Computed values

- Sb2O5 (C2/c, monoclinic): DFT-r2SCAN elastic constant (C44) 158 GPa, elastic constant (C55) 68.0 GPa, elastic constant (C66) 82.9 GPa, elastic constant (C15) 5.4 GPa, elastic constant (C25) -15.5 GPa, elastic constant (C35) -24.3 GPa
- Cs2OsCl5F (I4mm, tetragonal): r2SCAN+rVV10 Neel temperature 11 K, mean field temperature 14 K, Curie Weiss temperature -18 K, magnon bandwidth 4.2 meV, fastest magnon speed 3.2 km/s, slowest magnon speed 2.0 km/s
- I4/mcm Co2B(101) on P63/mmc Zr(10-10): r2SCAN+rVV10 work of separation 4.84 J/m², shortest distance across 2.35 Å, contact potential 0.59 eV
- Cs2PdNp3O12 (R-3m): r2SCAN+U energy above hull 0.0 meV/atom, density 6.76 g/cm³
- CaSe2O5 (Pbca, orthorhombic), Mg dopant on a Ca site (Mg_Ca), in the growth that favours it most: r2SCAN with HSE06 band edges (remark: further charges may be stable) formation energy with Fermi level in mid gap 0.61 eV
- Li2AgSn (Fm-3m, cubic): DFT-r2SCAN shear modulus 18.8 GPa, Young's modulus 49.7 GPa, Poisson ratio 0.32, density 5.87 g/cm³, hydrostatic bulk modulus 45.8 GPa, universal anisotropy index 11
- Fe(100)/single-layer α-In2Se3 (tetrahedral In down) junction: r2SCAN+rVV10 (remark: the sheet didn't stay whole) unrelaxed work of separation 4.15 J/m², spacing 1.52 Å, work function of the contact 3.83 eV, change of vacuum level on adding the sheet 1.66 eV
- Ti2GaC MAX phase (P63/mmc, hexagonal), Co at infinite dilution: DFT-r2SCAN (remark: it replaces Ga) heat of solution at saturation 1.68 eV, change of volume -3.8 Å³ per solute atom, solute moment 1.9 μB
- ordered AlP0.2As0.2Sb0.6 (R3m, rhombohedral): DFT-HSE06 energy of formation -0.38 eV/atom
- MnMoN2 (Pbcm): DFT-r2SCAN elastic constant (C44) 74.0 GPa, elastic constant (C55) 65.3 GPa, elastic constant (C66) 172 GPa
- Ca3Cu3Ge (C2/m, monoclinic): DFT-r2SCAN nearest neighbours (Cu–Cu) 2.41 Å, nearest neighbours (Cu–Ge) 2.46 Å, nearest neighbours (Ca–Cu) 2.97 Å
- Sr2HoMoO6 (P21/c): r2SCAN+U electrons per atom (filled shells, Ho 5d) 1.3, band centre from the valence band top (filled shells, Ho 5d) -4.02 eV, electrons per atom (filled shells, Mo 4d) 3.5, band centre from the valence band top (filled shells, Mo 4d) -4.93 eV, electrons per atom (filled shells, O 2p) 5.0, band centre from the valence band top (filled shells, O 2p) -3.45 eV
- Mg2(BO3)(OH) (P21, monoclinic), (100) slab: r2SCAN+rVV10 surface ionization energy 6.03 eV
- PrY3V4O16 (C222, orthorhombic): DFT-HSE06 (remark: 4f levels left out) calculated band gap 4.49 eV
- CeCr2CSi2 (P4/mmm, tetragonal), neutral antisite C on the Si sublattice (C_Si), 24-atom cell: DFT-r2SCAN mean outward shift of the defect site's first shell of neighbours -0.050 Å, largest shift of a host atom 0.111 Å
- Pa2NiC2 (I4/mmm): DFT-r2SCAN shear modulus 67 GPa, Young's modulus 177 GPa